DFT results

According to DFT-r2SCAN, neutral Zn on the Ga site (Zn(Ga)) in AgZnGaSe₃ (Cm) (36-atom supercell, elemental reference states) has a formation enthalpy of 0.35 eV. According to DFT-r2SCAN, a neutral Zn vacancy (V(Zn)) in SrPd₂Zn₂ (I4/mmm) (Zn-rich) has a formation enthalpy of 1.21 eV. At the DFT-HSE06 level, neutral Se on the S site (Se(S)) (site 1 of 9) in a sheet of ordered W₀.₄Mo₀.₆S₁.₈Se₀.₂ (30-atom supercell, elemental reference states) shows a formation enthalpy of 0.33 eV. According to BEEF-vdW, a neutral Ge vacancy (V(Ge)) (next to 1 Ge, 2 Si and 1 Sn) in ordered Si₀.₅Ge₀.₃₇₅Sn₀.₁₂₅ (Cmm2) (32-atom supercell, elemental reference states) (remark: doubtful: it includes the strain energy of another functional's geometry) has a formation enthalpy of 1.84 eV. At the DFT-HSE06 level, a neutral Ti vacancy (V(Ti)) (site 2 of 3) in MnTi₃C₂As₂ (P3m1) (32-atom supercell, elemental reference states) (remark: doubtful: it includes the strain energy of another functional's geometry) shows a formation enthalpy of 5.11 eV. According to DFT-HSE06, a neutral Bi vacancy (V(Bi)) in La₄BiAs₂Te (P2/m) (32-atom supercell, elemental reference states) (remark: doubtful: it includes the strain energy of another functional's geometry) has a formation enthalpy of 3.10 eV. According to r2SCAN+rVV10, a neutral Se vacancy (V(Se)) in SrSe₃ (P4̄2₁m) (Wyckoff position 4e at (0.2, 0.7, 0.49), Se-rich limit) has a formation enthalpy of 0.91 eV. At the OFR2 level, a neutral Ga vacancy (V(Ga)) (next to 4 Sb) in ordered In₀.₄Ga₀.₆As₀.₆Sb₀.₄ (I4̄m2) (30-atom supercell, elemental reference states) (remark: doubtful: it includes the strain energy of another functional's geometry) shows a formation enthalpy of 2.60 eV. At the DFT-r2SCAN level, a neutral Ni vacancy in MoRu2Ni (P4/mmm) (32-atom cell, from the pure elements) shows a formation enthalpy of 2.86 eV. At the DFT-HSE06 level, a neutral W vacancy (V(W)) (site 2 of 2) in NbW₄CrN₆ (P6̄m2) (48-atom supercell, elemental reference states) (remark: not the ground state; doubtful: it includes the strain energy of another functional's geometry) shows a formation enthalpy of -1.20 eV. According to rev-vdW-DF2, a neutral Nb vacancy (V(Nb)) in Nb₂CP MAX phase (32-atom supercell, elemental reference states) (remark: doubtful: it includes the strain energy of another functional's geometry) has a formation enthalpy of 3.78 eV. At the optPBE-vdW level, a neutral Ba vacancy (V(Ba)) in Ba₂CuWO₆ (I4/mmm) (30-atom supercell, elemental reference states) (remark: doubtful: it includes the strain energy of another functional's geometry) shows a formation enthalpy of 8.32 eV. At the PET-OMat-S (machine-learned potential) level, a neutral S vacancy (V(S)) in Eu₂O₂S (P3̄m1) (30-atom supercell, elemental reference states) shows a formation enthalpy of 0.21 eV. At the PET-OMAD-S (machine-learned potential) level, a neutral Ti vacancy (Vac(Ti)) in TiV₃ (Fm3̄m) (V-rich limit, 32-atom supercell) shows a formation enthalpy of 2.21 eV. At the DFT-r2SCAN level, a neutral O vacancy (V(O)) (site 3 of 3) in AlZrTaO₆ (P4₂nm) (36-atom supercell, elemental reference states) shows a formation enthalpy of 7.06 eV. At the DFT-HSE06 level, neutral Cu in an interstitial position (Cuᵢ) in SrSbAsO₆ (P312) (27-atom supercell, elemental reference states) (remark: doubtful: it includes the strain energy of another functional's geometry) shows a formation enthalpy of 3.44 eV.